{"formula": "La6InAgZn4", "sg": "I4/mmm, No. 139", "xc": "vdW-DF2", "theoretical band gap [eV]": 0.00}
{"formula": "ordered Ta0.2Nb0.8", "sg": "I4/m, No. 87", "case": "(121) face, top layer TaNb4, then TaNb4", "xc": "r²SCAN", "work function [eV]": 4.62}
{"formula": "Ca3SbIBr2", "sg": "P4/mmm, No. 123", "xc": "GGA-PBEsol", "mean electron effective mass [electron masses]": 0.31}
{"formula": "ScMg2Rh", "sg": "Cmcm, No. 63", "xc": "r²SCAN", "reflectance (450 nm) [%]": 49, "reflectance (550 nm) [%]": 48, "reflectance (633 nm) [%]": 53, "reflectance (650 nm) [%]": 55}